First-principles data

## Mg3Sn13 (Im-3m)
PBE results
magnetic moment per atom: 0.0 Bohr magnetons per atom

## F9Ni2Rb2 (Cm)
r²SCAN+U results
remark: the magnetic order is undecided
site magnetic moment (max.): 0.88 μ_B
net magnetization: 0.06 T
energy of the lowest non-ferromagnetic order relative to the ferromagnetic state: 0.0 meV per magnetic atom

## hafnium(IV) silicate (R-3m), +1.5% equibiaxial strain in (0001)
LDA results
remark: doubtful
direction-averaged hole mass mh (harmonic mean): 1.789 m₀

## Ba2O6PrTa (C2/m)
the free ion's multiplets results
free-ion μ_eff of the f ion at 300 K: 3.6 μ_B